First-principles data

tetragonal Cu5Zn2Si (space group I4/mmm) by r2SCAN -> C11 207 GPa, C12 85.6 GPa, C13 146 GPa, C33 161 GPa, C44 95.9 GPa, C66 61.4 GPa
triclinic CuP10 (space group P-1) by r2SCAN+rVV10 -> C45 -2.5 GPa, C46 1.2 GPa, C56 0.9 GPa
monoclinic Sr2NiRhO6 (space group P21/c) by r2SCAN+U -> C44 67.1 GPa, C55 73.9 GPa, C66 44.2 GPa, C15 -4.0 GPa, C25 -1.5 GPa, C35 2.5 GPa
Ca8Pt2Ga (space group C2/m) by r2SCAN (remark: elastically unstable) -> C11 61.2 GPa, C12 19.7 GPa, C13 20.3 GPa, C22 72.0 GPa, C23 16.6 GPa, C33 50.0 GPa
monoclinic WNi (space group P21/m) by r2SCAN -> C46 -30.2 GPa
NiPdGaF6 (space group C2/c) by r2SCAN+U -> C44 13.0 GPa, C55 12.1 GPa, C66 25.0 GPa, C15 7.0 GPa, C25 -2.1 GPa, C35 5.5 GPa
monoclinic Sr(BF4)F (space group C2/c) by r2SCAN (remark: elastically unstable) -> C46 -1.2 GPa
monoclinic Y4P2SeS (space group P2/m) by r2SCAN -> C44 74.5 GPa, C55 73.9 GPa, C66 61.0 GPa, C15 -21.8 GPa, C25 22.1 GPa, C35 0.6 GPa